Simulation summary

GGA-PBEsol gives TiMnFePt in Pmmm a unit cell volume of 53.10 Å³ and a number of atoms in the cell of 4.
GGA-PBEsol predicts that In4As3Bi in P-43m has a conventional cell volume of 243.6 Å³, a number of formula units Z of 1 and a volume per atom of 30.45 Å³.
r²SCAN predicts that Sc3Sb2S in P-3m1 has a unit cell volume of 136.1 Å³, a number of formula units Z of 1 and a volume per atom of 22.68 Å³.
r²SCAN predicts that TiWCoPt in Pmmm has a cell volume V of 56.14 Å³ and a number of formula units Z of 1.
revPBE+D3 gives NaSb in P2_1/c a conventional cell volume of 437.0 Å³ and a number of formula units Z of 8.
GGA-PBE predicts that Sc5NiSi4 in Cmcm has a volume of the unit cell of 722.8 Å³, a number of atoms in the cell of 40 and a volume per atom of 18.07 Å³.
optPBE-vdW predicts that U2W in I4/mmm has a cell volume (Z = 2) of 117.7 Å³ and a volume per atom of 19.61 Å³.
LDA gives W2GaSi3 in P4mm a cell volume V (Z = 1) of 81.56 Å³ and a volume per atom of 13.59 Å³.
rSCAN gives Ag2Au in Immm a unit cell volume (6 atoms) of 103.9 Å³.
MACE-MPA-0 (machine-learned potential) gives orthorhombic molybdenum nickel boride a unit cell volume (10 atoms) of 103.2 Å³ and a volume per atom of 10.32 Å³.
r²SCAN predicts that ZrTa3C4 in R-3m has a volume of the unit cell (hexagonal axes) of 276.7 Å³, a number of formula units Z of 3 and a volume per atom of 11.53 Å³.
r2SCAN+rVV10 predicts that Ba3TiTe5 in Imm2 has a cell volume (Z = 8) of 2411 Å³.
r²SCAN gives Rh2Pd7 in Fmmm (remark: doubtful) a conventional cell volume of 533.9 Å³ and a number of atoms in the cell of 36.
HSE predicts that HfSnO4 in P2/c has a unit cell volume (Z = 2) of 144.7 Å³.
LDA gives ZrAsP in P4/nmm a unit cell volume (Z = 2) of 101.8 Å³ and a volume per atom of 16.96 Å³.
r2SCAN+D3(BJ) gives VZr2Pt2S10 in P-3m1 a unit cell volume of 299.4 Å³ and a number of formula units Z of 1.